Simulation summary

Q: What does r2SCAN give for CaIrVO6 in C2/c?
A: The elastic modulus c46 is 20.3 GPa.

Task: estimate the HSE06 + spin-orbit coupling result for free holes in delafossite AgAlO2 in R-3m, no. 166.
Answer: Seebeck coefficient at 900 K and a carrier concentration of 1e+18 cm⁻³ 849 μV K⁻¹, Seebeck coefficient at 900 K and a carrier concentration of 1e+19 cm⁻³ 651 μV K⁻¹, Seebeck coefficient at 900 K and a carrier concentration of 1e+20 cm⁻³ 453 μV K⁻¹ and Seebeck coefficient at 900 K and a carrier concentration of 1e+21 cm⁻³ 254 μV K⁻¹

Task: estimate the r2SCAN result for Al2 C1 O1 in P-4m2, no. 115.
Answer: mean vibrational wavenumber of the Al sublattice 385 cm^-1, mean vibrational wavenumber of the C sublattice 695 cm^-1 and mean vibrational wavenumber of the O sublattice 433 cm^-1

Q: What does r2SCAN+U give for silver palladium chromium oxide (Ag2PdCr2O6) in C2/m, no. 12?
A: The K0 is 123 GPa.

Q: What does r2SCAN give for Ge2 Sb1 Sc4 in I-42d, no. 122?
A: The ⟨q_Bader⟩(Sc) is 1.47 e, the ⟨q_Bader⟩(Ge) is -2.05 e and the ⟨q_Bader⟩(Sb) is -1.80 e.

Q: What does r2SCAN give for Bi2 Cl1 O4 Pr1 in P4/mmm, no. 123 (at 300 K)?
A: The frequency ω at which the normalized cumulative κL reaches 50% is 60 cm^-1 and the frequency ω at which the normalized cumulative κL reaches 90% is 285 cm^-1.

Task: estimate the r2SCAN+DMFT at 600 K with no U on the anions result for tetragonal La2CoO4 in I4/mmm, no. 139.
Answer: photon energy at which an insulator's DMFT absorption coefficient reaches 5 μm⁻¹ 3.4 eV, solar-weighted absorptance of the 200-nm-thick insulator film from dynamical mean-field theory 20 %, α_DMFT(λ = 633 nm) 0.7 per μm and DMFT reflectance at 633 nm 17 %

Task: estimate the r2SCAN result for a neutral La interstitial (La(i)) in lanthanum platinum gold silicide (La2Pt3AuSi4) in P-4m2, no. 115 (30-atom cell, from the pure elements).
Answer: formation enthalpy 4.78 eV

Q: What does LDA give for tetragonal AgInSe2?
A: The lowest ω_opt(Γ) (< 0 if imaginary) is 28.19 cm^-1.

Task: estimate the r2SCAN result for calcium scandium zirconium arsenide (Ca3ScZr2As6) in C2/m, no. 12.
Answer: density of states at the Fermi energy 0.21 per eV per atom

Q: What does ensemble Monte Carlo (on r2SCAN's valleys corrected by HSE06) give for strontium zinc oxide (SrZn2O3) in Immm, no. 71 (remark: still rising where the simulation ends)?
A: The peak electron drift velocity is 2.12 10⁷ cm/s.

Q: What does r2SCAN give for Sc5HfN6 in C2/m?
A: The intraband plasma frequency is 4.23 eV, the Fermi-surface rms average of vF is 7.86 ×10⁵ m/s, the figure of merit ρ0λ is 21.9 ×10⁻¹⁶ Ω m², the minimum plasma frequency is 4.13 eV, the max. plasma freq. is 4.40 eV and the product of resistivity and electron mean free path along the most favourable axis is 20.2 ×10⁻¹⁶ Ω m².

Q: What does MACE-MPA-0 (machine-learned potential) give for ordered Ta0.125Nb0.875 in P4/mmm, no. 123?
A: The lowest ω_opt(Γ) (< 0 if imaginary) is 96.29 cm^-1.

Q: What does r2SCAN give for ordered Mg0.8Hg0.2S in I-4, no. 82?
A: The heat of formation is -1.36 eV atom⁻¹.

Task: estimate the r2SCAN result for WRu3 intermetallic in Imm2, no. 44.
Answer: mean atomic volume 14.1 Å^3/atom

Task: estimate the r2SCAN result for RhIrGa2 intermetallic in Fm-3m, no. 225.
Answer: calculated band gap Eg 0.00 eV

Q: What does r2SCAN give for Fe2MnAl intermetallic in P4mm, no. 99?
A: The elastic modulus c11 is 146 GPa, the elastic modulus c12 is 126 GPa, the elastic modulus c13 is 88.0 GPa, the elastic modulus c33 is 156 GPa, the elastic modulus c44 is 105 GPa and the elastic modulus c66 is 81.5 GPa.

Q: What does r2SCAN+U give for potassium magnesium nickel fluoride (K2MgNiF6) in P4/mmm, no. 123?
A: The net magnetization is 0.00 Bohr magnetons per atom.

Q: What does r2SCAN+U give for Br1 Cu1 H2 K1 O6 Se2 in P2/c, no. 13?
A: The energy above hull (E_hull) is 0.0 meV atom⁻¹ and the calculated density is 3.72 g/cm³.

Task: estimate the r2SCAN result for perovskite SrCeO3.
Answer: elastic modulus c44 49.3 GPa, elastic modulus c55 54.4 GPa and elastic modulus c66 57.8 GPa

Task: estimate the r2SCAN+rVV10 result for C2/m Lu2Si2O7(010) on Pnma SnSe(100).
Answer: work of separation 0.70 J m-2, minimum atom–atom distance between film and substrate 2.21 Å and interface dipole (ID) -1.15 eV

Q: What does r2SCAN give for strontium magnesium oxide (SrMg2O3) in Immm, no. 71?
A: The wavenumber of the highest-lying longitudinal polar phonon is 679 cm^-1.

Q: What does rVV10 give for CTe2 in P42/mnm (remark: doubtful)?
A: The electron effective mass is 0.53 m0.

Q: What does r2SCAN give for strontium yttrium copper oxide (Sr2YCu3O7) in Pmmm, no. 47?
A: The elastic modulus c44 is 56.1 GPa, the elastic modulus c55 is 31.4 GPa and the elastic modulus c66 is 88.7 GPa.